Simulation summary

When Ti₂TcB₂ [P4/mbm, tetragonal] is calculated with PBEsol, the phonon-limited electrical resistivity at 300 K in the lowest-resistivity direction is 4.99 μΩ-cm, the ratio of the resistivity along the least conductive direction to that along the most conductive is 3.68, the phonon contribution to the electrical resistivity at 77 K (Ziman formula) is 0.45 μΩ-cm, the temperature coefficient of the phonon-limited resistivity at 300 K is 0.464 % per K, the electron mean free time in the Drude model at 300 K is 32.0 fs and the plasma frequency (PBEsol) is 3.97 eV. We ran PBEsol on PtAuInSn [P3m1, trigonal] and found that its phonon-limited electrical resistivity at 300 K in the lowest-resistivity direction is 7.94 μΩ-cm, its ratio of the resistivity along the least conductive direction to that along the most conductive is 2.88, its phonon contribution to the electrical resistivity at 77 K (Ziman formula) is 2.16 μΩ-cm, its temperature coefficient of the phonon-limited resistivity at 300 K is 0.343 % per K, its electron mean free time in the Drude model at 300 K is 9.7 fs and its plasma frequency (PBEsol) is 7.04 eV.